{"compound": "InV3O9", "space_group": "P2_1/m", "system": "temperature: 300", "method": "Boltzmann equation in the hybrid HSE06", "mean lattice thermal conductivity at 300 K by the Boltzmann equation in HSE06 [W/(m K)]": 4.52, "lattice thermal conductivity in HSE06 at 300 K in the worst direction [W/(m K)]": 2.99, "ratio of the lattice thermal conductivity in HSE06 at 300 K in the best direction to that in the worst": 2.5, "mean width of the phonons, as a share of their frequency, in HSE06 at 300 K [%]": 2.5, "share of the lattice thermal conductivity that is tunnelling between modes at 300 K by the Boltzmann equation in HSE06 [%]": 12.42}
{"compound": "Rb5SrBr6", "space_group": "C2/m", "method": "r²SCAN+rVV10", "energy of formation [eV/atom]": -1.9}